Computed values

ordered Mg0.75Hg0.25Te (I-42m), carriers: electrons / PBEsol, with the gap widened to HSE06's / optical dielectric constant ε∞ with the gap opened to match HSE06 6.2 / static relative permittivity εr with the bandgap opened to match HSE06 9.8
NaSe2Tb (R-3m) / PBEsol, with the gap widened to HSE06's (remark: 4f levels left out) / optical dielectric constant ε∞ with the gap opened to match HSE06 5.5 / static relative permittivity εr with the bandgap opened to match HSE06 16.1